r2SCAN+rVV10 run on TaSeBr in C2/m finished: first-neighbor distance r(Ta–Se) = 2.57 angstrom, first-neighbor distance r(Ta–Br) = 2.70 angstrom
r2SCAN run on Ti-W compound TiW in P21/m finished: first-neighbor distance r(Ti–W) = 2.66 angstrom, closest W–W contact distance = 2.71 angstrom
r2SCAN+rVV10 run on C22H26Br2N2O2 in P-1 finished: first-neighbor distance r(H–O) = 1.02 angstrom, first-neighbor distance r(C–H) = 1.08 angstrom, first-neighbor distance r(C–N) = 1.28 angstrom, first-neighbor distance r(C–O) = 1.34 angstrom, closest C–C contact distance = 1.38 angstrom, first-neighbor distance r(C–Br) = 1.91 angstrom
r2SCAN+U run on lanthanum copper platinum oxide (La2CuPtO6) in P21/m finished: first-neighbor distance r(Cu–O) = 1.94 angstrom, first-neighbor distance r(Pt–O) = 2.03 angstrom, first-neighbor distance r(La–O) = 2.36 angstrom
r2SCAN+rVV10 run on SrCuTe2Se4 in I-42m finished: first-neighbor distance r(Cu–Se) = 2.41 angstrom, first-neighbor distance r(Te–Se) = 2.76 angstrom, first-neighbor distance r(Sr–Se) = 3.29 angstrom
r2SCAN+rVV10 run on InCrS3 in Cmc21 finished: first-neighbor distance r(In–S) = 2.40 angstrom, first-neighbor distance r(Cr–S) = 2.42 angstrom
r2SCAN run on scandium iridium silicide (Sc4Ir2Si) in R-3m finished: first-neighbor distance r(Sc–Ir) = 2.71 angstrom, first-neighbor distance r(Sc–Si) = 2.83 angstrom
r2SCAN run on Cu2AmO2(PO4)2 in C2/m finished: first-neighbor distance r(P–O) = 1.51 angstrom, first-neighbor distance r(Am–O) = 1.75 angstrom, first-neighbor distance r(Cu–O) = 1.95 angstrom
r2SCAN+rVV10 run on C10H10S8 in P-1 finished: first-neighbor distance r(C–H) = 1.09 angstrom, closest C–C contact distance = 1.35 angstrom, first-neighbor distance r(C–S) = 1.74 angstrom
r2SCAN run on Y-Sc-Rh compound YSc3Rh4 in R-3m finished: first-neighbor distance r(Sc–Rh) = 2.72 angstrom, first-neighbor distance r(Y–Rh) = 2.85 angstrom
r2SCAN run on calcium copper gallium fluoride (CaCu2GaF8) in C2/m finished: first-neighbor distance r(Ga–F) = 1.89 angstrom, first-neighbor distance r(Cu–F) = 1.95 angstrom, first-neighbor distance r(Ca–F) = 2.19 angstrom
r2SCAN+rVV10 run on rubidium cerium plutonium selenide (Rb2CePuSe4) in P2/m finished: first-neighbor distance r(Pu–Se) = 2.95 angstrom, first-neighbor distance r(Ce–Se) = 2.99 angstrom, first-neighbor distance r(Rb–Se) = 3.42 angstrom
r2SCAN run on ScMo2Mn9 in C2 finished: closest Mn–Mn contact distance = 2.37 angstrom, first-neighbor distance r(Mo–Mn) = 2.79 angstrom, first-neighbor distance r(Sc–Mn) = 2.82 angstrom
r2SCAN+rVV10 run on strontium calcium selenide (Sr5CaSe6) in C2/m finished: first-neighbor distance r(Ca–Se) = 3.03 angstrom, first-neighbor distance r(Sr–Se) = 3.09 angstrom
r2SCAN run on Zr-Ru-Au compound Zr5Ru4Au in P4/mmm finished: first-neighbor distance r(Zr–Ru) = 2.82 angstrom, first-neighbor distance r(Zr–Au) = 2.99 angstrom
r2SCAN run on Co-Pt-Ga compound CoPt12Ga3 in P4/mmm finished: first-neighbor distance r(Co–Pt) = 2.73 angstrom, closest Pt–Pt contact distance = 2.73 angstrom, first-neighbor distance r(Pt–Ga) = 2.75 angstrom
r2SCAN+rVV10 run on cesium sodium uranium selenide (Cs2Na2USe4) in C2/m finished: first-neighbor distance r(Na–Se) = 2.75 angstrom, first-neighbor distance r(U–Se) = 2.85 angstrom, first-neighbor distance r(Cs–Se) = 3.59 angstrom
r2SCAN run on GdCuAl in P-62m finished: first-neighbor distance r(Cu–Al) = 2.63 angstrom, first-neighbor distance r(Gd–Cu) = 2.89 angstrom
r2SCAN+rVV10 run on C11H12O3 in C2 finished: first-neighbor distance r(C–H) = 1.08 angstrom, first-neighbor distance r(C–O) = 1.22 angstrom, closest C–C contact distance = 1.39 angstrom
r2SCAN run on CaY5Ru4 in P4/mmm finished: first-neighbor distance r(Y–Ru) = 2.87 angstrom, closest Ca–Ca contact distance = 3.42 angstrom
r2SCAN+U run on gadolinium molybdenum oxide (Gd5Mo2O12) in P1 finished: first-neighbor distance r(Mo–O) = 1.87 angstrom, first-neighbor distance r(Gd–O) = 2.26 angstrom
r2SCAN+rVV10 run on sodium yttrium neptunium telluride (Na4Y3NpTe8) in R-3m finished: first-neighbor distance r(Y–Te) = 3.09 angstrom, first-neighbor distance r(Np–Te) = 3.14 angstrom, first-neighbor distance r(Na–Te) = 3.18 angstrom
r2SCAN+rVV10 run on sodium uranium tin selenide (Na2U2SnSe6) in C2/m finished: first-neighbor distance r(U–Se) = 2.84 angstrom, first-neighbor distance r(Sn–Se) = 2.99 angstrom, first-neighbor distance r(Na–Se) = 3.01 angstrom
r2SCAN+U+rVV10 run on copper plutonium bromide (Cu2PuBr6) in P21/c finished: first-neighbor distance r(Cu–Br) = 2.39 angstrom, first-neighbor distance r(Pu–Br) = 2.76 angstrom
r2SCAN run on Mg-Zr-Pt compound MgZrPt in Pnma finished: first-neighbor distance r(Zr–Pt) = 2.66 angstrom, first-neighbor distance r(Mg–Pt) = 2.69 angstrom
r2SCAN+rVV10 run on C16H8N2 in P-1 finished: first-neighbor distance r(C–H) = 1.08 angstrom, first-neighbor distance r(C–N) = 1.16 angstrom, closest C–C contact distance = 1.37 angstrom
r2SCAN run on Ga3AlN4 in P-43m finished: first-neighbor distance r(Al–N) = 1.89 angstrom, first-neighbor distance r(Ga–N) = 1.95 angstrom
r2SCAN run on Ba-Mg-Ga-Al compound BaMgGaAl2 in Imm2 finished: first-neighbor distance r(Ga–Al) = 2.65 angstrom, first-neighbor distance r(Mg–Ga) = 2.76 angstrom, first-neighbor distance r(Ba–Ga) = 3.50 angstrom
r2SCAN run on Mn-Fe-Ni compound MnFeNi6 in P4/mmm finished: first-neighbor distance r(Fe–Ni) = 2.47 angstrom, closest Ni–Ni contact distance = 2.47 angstrom, first-neighbor distance r(Mn–Ni) = 2.50 angstrom
r2SCAN+rVV10 run on Y3In2Te6 in C2/m finished: first-neighbor distance r(Y–Te) = 3.06 angstrom, first-neighbor distance r(In–Te) = 3.21 angstrom
r2SCAN+rVV10 run on rubidium magnesium telluride (Rb2MgTe2) in Ibam finished: first-neighbor distance r(Mg–Te) = 2.81 angstrom, first-neighbor distance r(Rb–Te) = 3.65 angstrom
r2SCAN run on radium strontium indium oxide (RaSr2In6O12) in P-6 finished: first-neighbor distance r(In–O) = 2.16 angstrom, first-neighbor distance r(Sr–O) = 2.49 angstrom, first-neighbor distance r(Ra–O) = 2.78 angstrom